First-principles data

crystal  symmetry  method  result
Cs24Pr7LuO24  Cm  r²SCAN0  cell volume (Z = 2) 3143 Å³
YWN3  R3c  SevenNet-0 (machine-learned potential)  cell volume (hexagonal axes, 30 atoms) 386.6 Å³; volume per atom 12.89 Å³
HfTiO4  Pmn21  PET-OMAD-S (machine-learned potential)  volume of the conventional unit cell (12 atoms) 221.9 Å³; volume per atom 18.49 Å³
PbZrO3  P4mm  DFT-PBE  volume of the unit cell (Z = 1) 74.87 Å³
Na6Be8O11  P-1  DFT (r2SCAN)  volume of the unit cell (25 atoms) 256.8 Å³
Zn7S4Se3  R3m  Stillinger-Weber (force field)  unit-cell volume (hexagonal axes) 887.6 Å³; number of atoms in the cell 42; volume per atom 21.13 Å³
Cd2SeTe  R3m  DFT (LDA)  unit cell volume (hexagonal axes) 709.3 Å³; number of formula units Z 6
Ba2O(O2)  C2/m  DFT (r2SCAN)  conventional cell volume (Z = 4) 380.4 Å³
hexagonal Na3Sb  P63/mmc  DFT-PBE  volume of the conventional unit cell (Z = 2) 237.3 Å³
La4Rh2Au  I-42d  DFT (r2SCAN)  unit cell volume 762.7 Å³; number of formula units Z 4
BaZn2Al3  P6/mmm  DFT (r2SCAN)  unit cell volume (6 atoms) 124.6 Å³; volume per atom 20.77 Å³
AgCu2SbS4  I-4  HSE06+D3  conventional cell volume (16 atoms) 322.2 Å³; volume per atom 20.14 Å³
Cs4Sc14S21  C2/m  r²SCAN+rVV10  unit cell volume 1885 Å³; number of formula units Z 2
ZrNiCu2  Pm  DFT (r2SCAN)  unit cell volume (24 atoms) 331.0 Å³
Fe3V3Mo2O18  P21/m  r²SCAN+U  unit cell volume 984.4 Å³; number of formula units Z 2
PbSn3S4  Cmmm  hybrid DFT (HSE06)  unit cell volume 401.7 Å³; number of atoms in the cell 16; volume per atom 25.10 Å³